Computed values

At the r2SCAN level, Al2CO (space group Pna2_1) shows an ω_max of 960 cm⁻¹, a frequency of the highest longitudinal optical (LO) mode at the Γ point of 960 cm⁻¹, a centroid of the phonon DOS of 476 cm⁻¹, a first-moment Debye temperature of 914 K, a largest phonon band gap of 114 cm⁻¹ and a vibrational zero-point energy of 88.6 meV/atom.
According to r2SCAN, SnGeO3 (space group C2/c) has an ω_max of 954 cm⁻¹, a frequency of the highest longitudinal optical (LO) mode at the Γ point of 954 cm⁻¹, a centroid of the phonon DOS of 336 cm⁻¹, a first-moment Debye temperature of 645 K, a largest phonon band gap of 233 cm⁻¹ and a vibrational zero-point energy of 62.5 meV/atom.
At the r2SCAN level, RbLaW2O8 (space group C2/m) shows an ω_max of 951 cm⁻¹, a frequency of the highest longitudinal optical (LO) mode at the Γ point of 943 cm⁻¹, a centroid of the phonon DOS of 352 cm⁻¹, a first-moment Debye temperature of 675 K, a largest phonon band gap of 44 cm⁻¹ and a vibrational zero-point energy of 65.5 meV/atom.
At the r2SCAN level, BaZn2 (space group C2/c) shows an ω_max of 137 cm⁻¹, a centroid of the phonon DOS of 89 cm⁻¹, a first-moment Debye temperature of 171 K, a largest phonon band gap of 0 cm⁻¹, a vibrational zero-point energy of 16.6 meV/atom and a constant-volume specific heat capacity at 298 K of 0.274 J g⁻¹ K⁻¹.
According to r2SCAN+U, ZnNi2IrO6 (space group R3) has an ω_max of 688 cm⁻¹, a centroid of the phonon DOS of 357 cm⁻¹, a first-moment Debye temperature of 685 K, a largest phonon band gap of 25 cm⁻¹, a vibrational zero-point energy of 66.4 meV/atom and a constant-volume specific heat capacity at 298 K of 0.406 J g⁻¹ K⁻¹.
According to r2SCAN, Mg5Pd10Si16 (space group F-43m) (remark: may be too low, without LO-TO splitting) has an ω_max of 490 cm⁻¹.
According to r2SCAN+rVV10, MnPSe3 (space group R-3) has an ω_max of 485 cm⁻¹, a centroid of the phonon DOS of 185 cm⁻¹, a first-moment Debye temperature of 356 K, a largest phonon band gap of 125 cm⁻¹, a vibrational zero-point energy of 34.5 meV/atom and a constant-volume specific heat capacity at 298 K of 0.353 J g⁻¹ K⁻¹.
According to r2SCAN+U, MnFeGaO4 (space group Imma) has an ω_max of 666 cm⁻¹, a centroid of the phonon DOS of 351 cm⁻¹, a first-moment Debye temperature of 673 K, a largest phonon band gap of 27 cm⁻¹, a vibrational zero-point energy of 65.3 meV/atom and a constant-volume specific heat capacity at 298 K of 0.554 J g⁻¹ K⁻¹.
According to r2SCAN+rVV10, La5CuBi3 (space group P63/mcm) has an ω_max of 129 cm⁻¹, a centroid of the phonon DOS of 84 cm⁻¹, a first-moment Debye temperature of 161 K, a largest phonon band gap of 0 cm⁻¹, a vibrational zero-point energy of 15.6 meV/atom and a constant-volume specific heat capacity at 298 K of 0.160 J g⁻¹ K⁻¹.
According to r2SCAN+U, ZnNiO2 (space group R-3m) has an ω_max of 555 cm⁻¹, a frequency of the highest longitudinal optical (LO) mode at the Γ point of 547 cm⁻¹, a centroid of the phonon DOS of 296 cm⁻¹, a first-moment Debye temperature of 568 K, a largest phonon band gap of 0 cm⁻¹ and a vibrational zero-point energy of 55.0 meV/atom.
At the r2SCAN+rVV10 level, TiSe2 (space group R-3m) (remark: has imaginary modes; may be too low, without LO-TO splitting) shows an ω_max of 320 cm⁻¹.
According to r2SCAN, DyWB4 (space group Pbam) has an ω_max of 889 cm⁻¹, a centroid of the phonon DOS of 465 cm⁻¹, a first-moment Debye temperature of 893 K, a largest phonon band gap of 101 cm⁻¹, a vibrational zero-point energy of 86.5 meV/atom and a constant-volume specific heat capacity at 298 K of 0.252 J g⁻¹ K⁻¹.
At the r2SCAN+rVV10 level, CH4CsN3 (space group Pnma) shows an ω_max of 3444 cm⁻¹, a centroid of the phonon DOS of 1069 cm⁻¹, a first-moment Debye temperature of 2050 K, a largest phonon band gap of 1485 cm⁻¹, a vibrational zero-point energy of 198.8 meV/atom and a constant-volume specific heat capacity at 298 K of 0.531 J g⁻¹ K⁻¹.
At the r2SCAN+U level, MnO(SO4) (space group Pnma) shows an ω_max of 1225 cm⁻¹, a frequency of the highest longitudinal optical (LO) mode at the Γ point of 1216 cm⁻¹, a centroid of the phonon DOS of 508 cm⁻¹, a first-moment Debye temperature of 974 K, a largest phonon band gap of 145 cm⁻¹ and a vibrational zero-point energy of 94.4 meV/atom.
According to r2SCAN+U, Y3VO6 (space group Cmc2_1) has an ω_max of 687 cm⁻¹, a frequency of the highest longitudinal optical (LO) mode at the Γ point of 679 cm⁻¹, a centroid of the phonon DOS of 327 cm⁻¹, a first-moment Debye temperature of 628 K, a largest phonon band gap of 0 cm⁻¹ and a vibrational zero-point energy of 60.9 meV/atom.
At the r2SCAN+U level, ZnMnIrO6 (space group P-31c) shows an ω_max of 714 cm⁻¹, a centroid of the phonon DOS of 392 cm⁻¹, a first-moment Debye temperature of 753 K, a largest phonon band gap of 47 cm⁻¹, a vibrational zero-point energy of 73.0 meV/atom and a constant-volume specific heat capacity at 298 K of 0.401 J g⁻¹ K⁻¹.